Calculated properties

radium tungsten fluoride (RaWF6) (space group No. 12); r²SCAN+U shifted to the HSE06 gap; calculated onset energy in excess of the band gap Eg 3.49 eV; direct absorption edge (α = 10 μm⁻¹) 6.66 eV; optical absorption coefficient for vertical transitions at a wavelength of 589 nm 0.00 per μm; theoretical maximum power conversion efficiency of a 0.5 μm thick solar cell from direct absorption 1.1 %
rubidium molybdenum fluoride (Rb4MoF10) (space group No. 8); r²SCAN shifted to the HSE06 gap; calculated onset energy in excess of the band gap Eg 0.01 eV; direct absorption edge (α = 10 μm⁻¹) 2.81 eV; optical absorption coefficient for vertical transitions at a wavelength of 589 nm 0.00 per μm; theoretical maximum power conversion efficiency of a 0.5 μm thick solar cell from direct absorption 5.2 %
Ti2ON2 (space group No. 1); r²SCAN shifted to the HSE06 gap; calculated onset energy in excess of the band gap Eg 0.44 eV; direct absorption edge (α = 10 μm⁻¹) 2.99 eV; optical absorption coefficient for vertical transitions at a wavelength of 589 nm 0.052 per μm; theoretical maximum power conversion efficiency of a 0.5 μm thick solar cell from direct absorption 12.0 %
Rb2Na2IrO4 (space group P21/c); r²SCAN shifted to the HSE06 gap; calculated onset energy in excess of the band gap Eg 0.01 eV; direct absorption edge (α = 10 μm⁻¹) 3.00 eV; optical absorption coefficient for vertical transitions at a wavelength of 589 nm 0.00 per μm; theoretical maximum power conversion efficiency of a 0.5 μm thick solar cell from direct absorption 8.0 %
Sn2TeSe (space group Pmc21); r²SCAN+rVV10 shifted to the HSE06 gap; calculated onset energy in excess of the band gap Eg 0.34 eV; direct absorption edge (α = 10 μm⁻¹) 1.52 eV; optical absorption coefficient for vertical transitions at a wavelength of 589 nm 47 per μm; theoretical maximum power conversion efficiency of a 0.5 μm thick solar cell from direct absorption 20.1 %
Li2Ag(CO3)2 (space group No. 2); r²SCAN shifted to the HSE06 gap; calculated onset energy in excess of the band gap Eg 0.11 eV; direct absorption edge (α = 10 μm⁻¹) 2.73 eV; optical absorption coefficient for vertical transitions at a wavelength of 589 nm 0.00 per μm; theoretical maximum power conversion efficiency of a 0.5 μm thick solar cell from direct absorption 14.4 %
BiCrSbO6 (space group No. 102); r²SCAN+U shifted to the HSE06 gap; calculated onset energy in excess of the band gap Eg 0.13 eV; direct absorption edge (α = 10 μm⁻¹) 1.02 eV; optical absorption coefficient for vertical transitions at a wavelength of 589 nm 5.4 per μm; theoretical maximum power conversion efficiency of a 0.5 μm thick solar cell from direct absorption 25.3 %
silver magnesium oxide (AgMg5O6) (space group No. 12); r²SCAN shifted to the HSE06 gap; calculated onset energy in excess of the band gap Eg 0.07 eV; direct absorption edge (α = 10 μm⁻¹) 2.19 eV; optical absorption coefficient for vertical transitions at a wavelength of 589 nm 0.00 per μm; theoretical maximum power conversion efficiency of a 0.5 μm thick solar cell from direct absorption 13.4 %
trisilver phosphate (space group No. 31); r²SCAN shifted to the HSE06 gap; calculated onset energy in excess of the band gap Eg 0.71 eV; direct absorption edge (α = 10 μm⁻¹) 3.67 eV; optical absorption coefficient for vertical transitions at a wavelength of 589 nm 0.00 per μm; theoretical maximum power conversion efficiency of a 0.5 μm thick solar cell from direct absorption 8.3 %
Ca6N2Se3 (space group No. 167); r²SCAN shifted to the HSE06 gap; calculated onset energy in excess of the band gap Eg 0.52 eV; direct absorption edge (α = 10 μm⁻¹) 3.50 eV; optical absorption coefficient for vertical transitions at a wavelength of 589 nm 0.00 per μm; theoretical maximum power conversion efficiency of a 0.5 μm thick solar cell from direct absorption 3.5 %
thallium bromide (TlBr2) (space group No. 52); r²SCAN+rVV10 shifted to the HSE06 gap; calculated onset energy in excess of the band gap Eg 0.34 eV; direct absorption edge (α = 10 μm⁻¹) 2.90 eV; optical absorption coefficient for vertical transitions at a wavelength of 589 nm 0.00 per μm; theoretical maximum power conversion efficiency of a 0.5 μm thick solar cell from direct absorption 9.7 %
BiMgS2Br (space group No. 12); r²SCAN shifted to the HSE06 gap with spin–orbit coupling; calculated onset energy in excess of the band gap Eg 0.06 eV; direct absorption edge (α = 10 μm⁻¹) 2.73 eV; optical absorption coefficient for vertical transitions at a wavelength of 589 nm 0.00 per μm; theoretical maximum power conversion efficiency of a 0.5 μm thick solar cell from direct absorption 10.9 %